Ga₂LiPt (space group Fm3̄m)
functional: DFT-r2SCAN
remark: metallic, and in good metals electrons carry most of the heat
electronic thermal conductivity κe at 300 K estimated using the Wiedemann-Franz law: 68 W/m-K
K/μ: 3.59
vl: 4.08 km/s
shear-wave speed cs: 1.84 km/s
Debye-averaged speed of sound: 2.07 km/s
ΘD: 255 K
amorphous limit of the lattice thermal conductivity: 0.74 W/m-K

tetragonal LaVO4 (space group I41/amd), F on O's site
functional: r2SCAN with HSE06 band edges
unpaired electron count at charge +1: 0.00
unpaired electron count at charge 0: 1

BaPdSb (space group P6̄m2)
functional: PET-OMat-S (machine-learned potential)
wavenumber of the lowest-lying optical phonon at the Brillouin zone centre (negative if imaginary): 58.38 cm⁻¹

trigonal TiSe₂(0001)/rhombohedral CdCl₂(0001)
functional: r2SCAN+rVV10
remark: this method failed a lab check: work of separation
work of separation per unit area: 0.213 J/m^2

Sc2O2(SeO3) (space group P21/c)
functional: DFT-r2SCAN
highest infrared-active longitudinal optical mode frequency: 910 cm⁻¹

InSe3 (space group P1), P on Se's site, site 1a at 0.98 0.73 0.35
functional: r2SCAN+rVV10 with HSE06 band edges
remark: further charges may be stable
E(+/−) - E_VBM: 0.41 eV
E_CBM - E(+/−): 0.99 eV

CuF₅Rb (space group P4/mmm)
functional: DFT-r2SCAN
average QTAIM atomic volume of Rb: 25.4 Å^3
average QTAIM atomic volume of Cu: 6.3 Å^3
average QTAIM atomic volume of F: 15.1 Å^3

A15 SbTa₃
functional: DFT-PBEsol
formation enthalpy: -0.15 eV atom⁻¹

BaSr2Ti3O9 (space group P4/mmm), +3% biaxial strain in the (100) plane
functional: MACE-MPA-0 (machine-learned potential)
E_strained − E_unstrained: 21.13 meV per atom
mean biaxial stress (tension positive): 8.472 GPa

BaMgMo2O8 (space group P-3m1)
functional: DFT-r2SCAN
shear modulus μ: 24.4 GPa
Young's modulus: 64.7 GPa
Poisson ratio (ν): 0.32
mass density: 3.96 g/cm³
B: 59.5 GPa
universal elastic anisotropy index: 0.44

AsHgS₃Tl (space group Cmce)
functional: r2SCAN+rVV10
44 component of the elastic stiffness tensor in Voigt notation: 15.8 GPa
55 component of the elastic stiffness tensor in Voigt notation: 11.4 GPa
66 component of the elastic stiffness tensor in Voigt notation: 16.4 GPa

Al₃N₃Sc (space group P3m1)
functional: DFT-r2SCAN
magnetic moment: 0.00 μB per atom

K2AlInSb2 (space group P2/m), 2 + 2 superlattice
functional: DFT-r2SCAN
effective mass of electrons: 0.21 m_0

B₂Ni₂Ti (space group I4/mmm)
functional: HSE12+SOC
calculated bandgap energy: 0.00 eV

LaHf2Al4 (space group I4/mmm)
functional: optB88-vdW
density of electronic states g(E) within roughly 0.2 eV on either side of the Fermi level: 0.891 states/eV per atom

TaW₂ (space group I4/mmm)
functional: DFT-r2SCAN
remark: metallic, and in good metals electrons carry most of the heat
K/μ: 2.18
vl: 4.95 km/s
shear-wave speed cs: 2.64 km/s
Debye-averaged speed of sound: 2.95 km/s
ΘD: 345 K
amorphous limit of the lattice thermal conductivity: 0.88 W/m-K

Ga2O3 (space group C2/m), Zr migration by the vacancy mechanism, β-phase, on Ga's site, paired with a vacancy of Ga, charge -2
functional: DFT-HSE06
remark: r2SCAN's barrier changed by -0.36 eV from the smaller supercell to the larger, so it may not be converged in the cell's size
migration energy barrier along the [0 1 0] direction: 2.28 eV
energy of the highest-lying transition state in which the impurity atom moves: 2.28 eV

SrNiGe (space group Pnma)
functional: DFT-r2SCAN
phonon energy at which the cumulative resistivity at 77 K reaches 50% of its total: 11 meV

NbNi₀.₅Cr₀.₅P (space group Pnma), random alloy
functional: DFT-r2SCAN
E_mix: 19.1 meV per atom
regular solution parameter Ω: 0.229 eV per shared site
net spin magnetic moment per atom: 0.20 μB per atom
mass density: 7.52 g/cm³
relative volume deviation from Vegard's law: -0.5 %

AlSe (space group P6₃/mmc)
functional: DFT-HSE06
ε∞: 5.85
index of refraction: 2.42
refractive index anisotropy (Δn): 0.319
sub-bandgap reflectance: 0.172
electronic dipole polarizability: 7.39 Å³ per formula unit

Sc3Ni2Ga9 (space group Immm)
functional: DFT-r2SCAN
real relative permittivity (n² − k²) at 633 nm: 5.2
ε2 at 633 nm: 27

CdC₂H₃PO₃·H₂O (space group Pmn2₁)
functional: r2SCAN+rVV10
a-axis hole effective mass: 2.2 m_0
effective hole mass along the crystallographic c axis: 2.2 m_0
hole effective mass along b: 24 m_0

Cu₂S₃SeSiSr (space group P1)
functional: DFT-PBEsol
volume: 20.5 A^3/atom

YFePd6 (space group P4/mmm)
functional: DFT-r2SCAN
magnetic polarization J: 0.40 T
spin polarization at the Fermi level: -27 %